DFT results

crystal; symmetry; functional; remark; result
Ca2Mg2Se3S; Amm2; SevenNet-0+D3(BJ) (machine-learned potential); -; "volume of the unit cell 385.4 Å³; number of atoms in the cell 16"
SrMg2N2; P-3m1; HSE06+D3; -; "volume of the unit cell 68.20 Å³; number of atoms in the cell 5"
KLuZnPo3; Cmcm; r²SCAN+rVV10; -; "volume of the unit cell 806.4 Å³; number of formula units Z 4"
HfTiRh6In4; Amm2; PET-MAD-S 1.6 (machine-learned potential); doubtful: it relaxed to a cell whose proportions differ from the given one's by over 8%; "volume of the unit cell 393.6 Å³; number of atoms in the cell 24"
Ga2Al4NP5; P3m1; PET-OMAD-S (machine-learned potential); -; "volume of the unit cell 225.5 Å³; number of formula units Z 1"
Sc6GaSi2; Immm; DFT-r2SCAN; -; "volume of the unit cell 738.0 Å³; number of formula units Z 4"
AsSbSeTe2; P21/m; DFT (LDA); -; "volume of the unit cell 275.4 Å³; number of atoms in the cell 10"
Mg2Au3PaO6; C2/m; DFT-r2SCAN; -; "volume of the unit cell (Z = 2) 337.2 Å³; volume per atom 14.05 Å³"
Al2CS; R-3m; rev-vdW-DF2; -; volume of the unit cell (hexagonal axes, 12 atoms) 145.8 Å³
AlB2-type ScZn2; -; BEEF-vdW; -; "volume of the unit cell 53.29 Å³; number of atoms in the cell 3"
Lu3ZrAs4; Cmmm; optB86b-vdW; -; "volume of the unit cell 349.4 Å³; number of atoms in the cell 16; volume per atom 21.84 Å³"
GaIn2AsSb2; P3m1; DFT (LDA); -; "volume of the unit cell (6 atoms) 175.9 Å³; volume per atom 29.31 Å³"
LuPaO4; P4/mmm; DFT-r2SCAN; -; "volume of the unit cell 75.18 Å³; number of formula units Z 1"
GeSi5N8; I-4; PET-OMat-S (machine-learned potential); -; volume of the unit cell (28 atoms) 281.7 Å³
RbMg4As3; P4/mmm; DFT-r2SCAN; -; "volume of the unit cell (Z = 1) 208.8 Å³; volume per atom 26.11 Å³"
HfNb3V2N6; P3m1; DFT (LDA); -; volume of the unit cell (Z = 1) 118.5 Å³